DFT results

r²SCAN+rVV10 predicts that PbEuTe2 (P4/mmm) has a density of 7.37 g/cm³, an energy above competing phases of 5 meV/atom and a cohesive energy of 3.85 eV/atom.

DFT-PBE gives LiVBr3 (R-3c) a density of 4.02 g/cm³, an energy above competing phases of 107 meV/atom and a cohesive energy of 3.27 eV/atom.

DFT (r2SCAN) predicts that Fe3Si (#225) has a density of 7.31 g/cm³, a cohesive energy of 4.87 eV/atom and a states at Fermi level of 0.69 per eV per atom. Experiment gives Fe3Si (Fm-3m) a density of 7.23 g/cm³ (cubic).

DFT (r2SCAN) predicts that Ca3La2Te3Zn4 (#164) has a density of 5.18 g/cm³, a cohesive energy of 3.34 eV/atom and a states at Fermi level of 0.424 per eV per atom.

DFT (r2SCAN) gives Li2Mo3Se4 (#1) a density of 6.07 g/cm³, an energy above competing phases of -6 meV/atom and a cohesive energy of 4.25 eV/atom.

DFT (r2SCAN) predicts that Lu4Y2Os9Al3 (R-3m) has a density of 14.00 g/cm³, a cohesive energy of 6.53 eV/atom and a states at Fermi level of 0.83 per eV per atom.

DFT-PBE gives O3Te (#76) a density of 4.14 g/cm³, an energy above competing phases of 276 meV/atom and a cohesive energy of 3.45 eV/atom. Experimentally, O3Te (α) has a density of 5.08 g/cm³.

DFT (r2SCAN) predicts that LiN2NaTh (#164) has a density of 6.67 g/cm³ and a cohesive energy of 4.67 eV/atom.